Simulation summary

We ran r²SCAN+rVV10 on Cs<sub>6</sub>PoCl<sub>4</sub> (Cmcm, No. 63) and found that its energy above hull is 56 meV/atom, its cohesive energy is 3.08 eV/atom, its density is 3.88 g/cm³ and its formation energy with spin-orbit coupling is -1.940 eV/atom.
When the rubidium calcium manganese chloride RbCaMnCl<sub>5</sub> (C2/c, No. 15) is calculated with r²SCAN+U+rVV10, the energy above hull is 55 meV/atom and the density is 2.47 g/cm³.
We ran r²SCAN+U on ordered Rb<sub>0.5</sub>Na<sub>0.5</sub>CuF<sub>3</sub> (Pmmm, No. 47) and found that its energy above hull is 67 meV/atom and its density is 4.45 g/cm³.
We ran DFT (r2SCAN) on dicalcium ruthenate (Pbca, No. 61) and found that its energy above hull is 21 meV/atom, its cohesive energy is 5.50 eV/atom and its density is 4.56 g/cm³.